Q: What does r2SCAN+U give for GeV3O9 (P4/ncc)?
A: The volume of the conventional unit cell is 727.5 Å³ and the number of atoms in the cell is 52.

Q: What does DFT-PBE give for InGa2SbAs2 (P3m1, #156)?
A: The cell volume (Z = 1) is 167.0 Å³.

Q: What does r2SCAN+rVV10 give for Hg2PoS (R3m, #160)?
A: The cell volume V (hexagonal axes) is 377.3 Å³ and the number of formula units Z is 3.

Q: What does DFT-r2SCAN give for Cu2ZnHfS4 (P-42m, #111)?
A: The volume of the conventional unit cell is 158.1 Å³ and the number of formula units Z is 1.

Q: What does PET-OMAD-S (machine-learned potential) give for CuGaAsCl (I212121, #24)?
A: The unit-cell volume is 344.1 Å³ and the number of formula units Z is 4.

Task: estimate the DFT-PBEsol result for La2ZnIn (P4/mmm, #123).
Answer: unit-cell volume 108.9 Å³, number of formula units Z 1 and volume per atom 27.23 Å³

Q: What does DFT-r2SCAN give for LaRu2In2B (P4/mmm, #123)?
A: The cell volume V is 112.6 Å³ and the number of formula units Z is 1.

Q: What does DFT-r2SCAN give for Co5Li (P4/mmm, #123)?
A: The volume of the unit cell is 67.60 Å³ and the number of formula units Z is 1.

Task: estimate the PET-OMAD-S (machine-learned potential) result for Ba2PtGa (R3m, #160).
Answer: cell volume (hexagonal axes) 458.1 Å³ and number of atoms in the cell 12

Q: What does DFT (LDA) give for AlVO3 (R3c)?
A: The unit cell volume (hexagonal axes, Z = 6) is 269.2 Å³.

Task: estimate the r2SCAN+rVV10 result for SnGeS2 (P21/c, #14).
Answer: unit cell volume 365.9 Å³ and number of formula units Z 4

Task: estimate the DFT-PBE result for L12 FeNi3 (Pm-3m).
Answer: volume of the unit cell (4 atoms) 44.62 Å³ and volume per atom 11.16 Å³

Q: What does DFT-r2SCAN give for Cd5PbS6 (Cm, #8)?
A: The conventional cell volume (24 atoms) is 645.3 Å³.

Task: estimate the PET-MAD-S 1.6 (machine-learned potential) result for TeS (P63/mmc, #194) (remark: doubtful: it relaxed to a cell whose proportions differ from the given one's by over 8%).
Answer: cell volume V 94.33 Å³ and number of atoms in the cell 4

Task: estimate the DFT-PBEsol result for InAl2Ga4P4Sb3 (Cm, #8).
Answer: unit cell volume 676.5 Å³ and number of formula units Z 2

Task: estimate the r2SCAN+rVV10 result for MgCdSe2 (P3m1, #156).
Answer: unit cell volume 108.9 Å³ and number of formula units Z 1